First-principles data

Task: estimate the r2SCAN result for CoCrRb2Se4 (Fddd) (remark: With all its spins parallel, the crystal lies 36 meV per spin above this order in r2SCAN+rVV10, which is far less than in the model. So its spins don't follow the model, and none of these values can be relied on).
Answer: average spin moment m_s per Co site including the moments it induces 2.74 μ_B and average spin moment m_s per Cr site including the moments it induces 1.78 μ_B

Q: What does r²SCAN+U+rVV10 give for Cl4FeKLi (P2_1)?
A: The average spin moment m_s per Fe site including the moments it induces is 4 μ_B.

Q: What does r2SCAN give for Cl6IrLi (C2)?
A: The average spin moment m_s per Ir site including the moments it induces is 1.83 μ_B.

Task: estimate the r²SCAN+U result for SrFeF4 (I4/mcm).
Answer: average spin moment m_s per Fe site including the moments it induces 4 μ_B